* Pb2Sn2S3Se (space group R-3m): DFT-PBEsol wavenumber of the lowest-lying optical phonon at the Brillouin zone centre (negative if imaginary) 39.54 cm^-1
* HgZnCdSe3 (space group Cc), uniaxially strained by -1% along [010]: DFT-PBEsol wavenumber of the lowest-lying optical phonon at the Brillouin zone centre (negative if imaginary) 26.77 cm^-1